ZnBeS₂ [R3m] by DFT-r2SCAN → shear modulus G 47 GPa, modulus of elasticity in tension 119 GPa
CsGdHgS₃ [Cmcm] by r2SCAN+rVV10 → energy above the convex hull 1 meV atom⁻¹, cohesive energy 4.02 eV atom⁻¹, density ρ 5.71 g/cm3, formation energy with SOC -1.522 eV atom⁻¹
Pb₂SnS₂Te [P3m1] by DFT-PBEsol → V/N 27.2 Å^3/atom
beta-B2O3 [Cmc21], Si on B's site by r2SCAN with HSE06 band edges (remark: further charges may be stable) → charge-state transition level (-1/+1) referenced to the VBM 6.27 eV, charge-state transition level (-1/+1) under the CBM 4.37 eV
KHfS2F [P21/m] by DFT-r2SCAN → mean Bader charge on potassium atoms 0.87 e, mean Bader charge on hafnium atoms 2.40 e, mean Bader charge on sulfur atoms -1.24 e, mean Bader charge on fluorine atoms -0.78 e
ScAlF₆ [Fm3̄m], holes by r2SCAN+SOC → thermopower at 300 K for a doping level of 1e+18 cm⁻³ 817 μV K⁻¹, thermopower at 300 K for a doping level of 1e+19 cm⁻³ 618 μV K⁻¹, thermopower at 300 K for a doping level of 1e+20 cm⁻³ 420 μV K⁻¹, thermopower at 300 K for a doping level of 1e+21 cm⁻³ 223 μV K⁻¹
CsRbRuO4 [P21/m] by DFT-HSE06 → max. abs. magnetic moment per Ru atom (within atomic spheres) 0.83 μB, max. abs. magnetic moment per O atom (within atomic spheres) 0.18 μB
BaMg₃Ag₂ [C2/m] by DFT-r2SCAN → reflectivity at 450 nm 69 %, reflectivity at 550 nm 70 %, reflectivity at 633 nm 77 %, reflectivity at 650 nm 78 %
PtSBr₂ [P2₁/m], +1% biaxial strain in the (100) plane by DFT (LDA) → V/N 22.6 Å^3/atom
C₃₂H₃₂N₂O₂ [P1̄] by r2SCAN+rVV10 → magnitude of e²qQ/h at the N site 3.80 MHz, frequency of the uppermost N NQR line 2.95 MHz
GeSb₄S₇ [P2₁/m], electrons by HSE06+SOC → thermopower at 900 K for a doping level of 1e+18 cm⁻³ -585 μV K⁻¹, thermopower at 900 K for a doping level of 1e+19 cm⁻³ -387 μV K⁻¹, thermopower at 900 K for a doping level of 1e+20 cm⁻³ -196 μV K⁻¹, thermopower at 900 K for a doping level of 1e+21 cm⁻³ -65 μV K⁻¹
Sr2CrN3 [P-1], (001) surface, 18.1 Å film by DFT-PBEsol → E_vac − E_CBM 2.56 eV